First-principles data

* monoclinic Hg₂TeF₅ [Cm], wavelength: 633, thickness: 10: r2SCAN a* (+ red, − green) -1, CIELAB b* 31, C* (CIE L*C*h) 31, solar-weighted absorptance of a planar surface 59 %, visible light transmission (VLT) at 10 nm film thickness 96 %, width of the photon-energy interval showing hyperbolic behaviour 1.76 eV
* rhombohedral La₈Mg₂P₃S₆ [R3̄m], wavelength: 555, thickness: 200: PBEsol a* (+ red, − green) -4, CIELAB b* -11, C* (CIE L*C*h) 12, solar-weighted absorptance of a planar surface 51 %, visible light transmission (VLT) at 200 nm film thickness 2 %, width of the photon-energy interval showing hyperbolic behaviour 0.00 eV
* cubic BaFeO₃, wavelength: 633, thickness: 10: r²SCAN+U a* (+ red, − green) 11, CIELAB b* -16, C* (CIE L*C*h) 19, solar-weighted absorptance of a planar surface 64 %, visible light transmission (VLT) at 10 nm film thickness 59 %, width of the photon-energy interval showing hyperbolic behaviour 0.00 eV